DFT results

We ran r²SCAN on Sr2PdAg3In4 [P-4m2] and found that its Sr 4d partial density of states at the Fermi level per eV per Sr atom is 0.58, its Pd 4d partial density of states at the Fermi level per eV per Pd atom is 0.23, its Ag 4d partial density of states at the Fermi level per eV per Ag atom is 0.062, its In 5s partial density of states at the Fermi level per eV per In atom is 0.055 and its In 5p partial density of states at the Fermi level per eV per In atom is 0.71. We ran HSE on Mn5(TeO3)4Cl2 [No. 14] and found that its calculated min. direct gap is 3.84 eV and its calculated Eg (with SOC) is 3.75 eV. When DyBiBr6 [No. 5] is calculated with r²SCAN+rVV10, the average electron effective mass is 2.20 mₑ. We ran r²SCAN on KYb3F10 [No. 225] (absolute temperature 600 K) and found that its median heat-carrier MFP is 12 nm, its median group velocity vg of the heat carriers is 2.4 km/s and its median heat-carrier lifetime is 4.2 ps. When PdCuAuAl [No. 216] is calculated with r²SCAN, the colour parameter L* is 84, the CIE 1976 a* coordinate is 4, the CIE 1976 b* coordinate is 18 and the CIELAB chroma C* is 19. We ran r²SCAN on Gd3AlO6 [No. 36] (absolute temperature 300 K) and found that its cubic force at classical thermal amplitudes (% of harmonic) is 15, its 100 × τ_4ph⁻¹/τ_total⁻¹ for heat-carrying modes is 6 and its percentage contribution of tunneling to thermal conductivity is 8. When the (011) face of CaYRh2Ga [No. 44] (Ca termination above Rh) is calculated with r²SCAN, the E_vac − EF is 3.2 eV. When K2Se2O7 [No. 15] is calculated with r²SCAN, the K a-axis RMS displacement at 298 K is 0.155 Å, the rms displacement of K along the b axis at 298 K is 0.159 Å, the √⟨u_c²⟩ of K at 298 K is 0.143 Å, the Se a-axis RMS displacement at 298 K is 0.116 Å, the rms displacement of Se along the b axis at 298 K is 0.127 Å and the √⟨u_c²⟩ of Se at 298 K is 0.123 Å. We ran r²SCAN+rVV10 on SrAgBiS3 [P21/m] and found that its average volume per atom is 24 Å^3/atom. When NaAsS2 [No. 6] (same cell size and shape as NaSbS2) is calculated with GGA-PBEsol, the nearest-neighbor distance averaged over all atoms is 2.413 Å and the average distance from the As site to its 3 nearest neighbors is 2.374 Å. We ran r²SCAN on Fe6Ga [No. 166] and found that its average atomic basin volume of iron from Bader analysis is 11.7 Å3 and its average atomic basin volume of gallium from Bader analysis is 13.0 Å3. When Mo2GaB [No. 194] is calculated with r²SCAN, the wavelength of the reflectance dip is 580 nm and the reflectance at the dip minimum is 42 %.